DFT results

Formula & Symmetry & Method & Result \\
\hline
TlDyTe2 & R-3m & r2SCAN+rVV10 & conventional cell volume (hexagonal axes, Z = 3) 406.8 Å³ \\
cubic cadmium selenide & F$\bar{4}$3m, #216 & Stillinger-Weber (force field) & conventional cell volume (8 atoms) 221.4 Å³; volume per atom 27.68 Å³ \\
Ag2Ga2Te3Se & C2 & r2SCAN+rVV10 & conventional cell volume 458.4 Å³; number of formula units Z 2; volume per atom 28.65 Å³ \\
Cd$_2$K$_2$PbTe$_4$ & C2/m, #12 & PBEsol & conventional cell volume 616.3 Å³; number of atoms in the cell 18 \\
wurtzite ZnTe & P63mc & PBEsol & conventional cell volume 111.6 Å³; number of atoms in the cell 4 \\
O$_6$Sr$_2$TiZr & Fm$\bar{3}$m, #225 & PBE+U & conventional cell volume 533.3 Å³; number of atoms in the cell 40 \\
MgSO4 & I41/amd & LDA & conventional cell volume (24 atoms) 235.0 Å³ \\
CN$_2$Ti$_3$ & Fmmm, #69 & r2SCAN & conventional cell volume 233.4 Å³; number of atoms in the cell 24 \\
CuAu-ordered AsGa$_2$P & P$\bar{4}$m2, #115 & PBE & conventional cell volume (4 atoms) 88.91 Å³; volume per atom 22.23 Å³ \\
MgO$_3$Zn$_2$ & Immm, #71 & r2SCAN & conventional cell volume (12 atoms) 115.0 Å³; volume per atom 9.580 Å³ \\
Cl$_6$MnTi & R$\bar{3}$, #148 & SevenNet-l3i5 (machine-learned potential) & conventional cell volume (hexagonal axes, Z = 3) 567.7 Å³; volume per atom 23.65 Å³ \\
Mo$_2$PtRu$_3$W$_2$ & Cmm2, #35 & r2SCAN & conventional cell volume (Z = 2) 236.2 Å³ \\
D1a MoNi$_4$ & - & r2SCAN+rVV10 & conventional cell volume (Z = 2) 112.2 Å³; volume per atom 11.22 Å³ \\
Pb$_2$SeTe & Pmm2, #25 & r2SCAN & conventional cell volume 131.1 Å³; number of formula units Z 1 \\
SrPdCu4 & P-6m2 & optB86b-vdW & conventional cell volume 97.83 Å³; number of atoms in the cell 6 \\
Mo$_2$S$_3$Se & Imm2, #44 & PBEsol & conventional cell volume 436.5 Å³; number of atoms in the cell 24; volume per atom 18.19 Å³ \\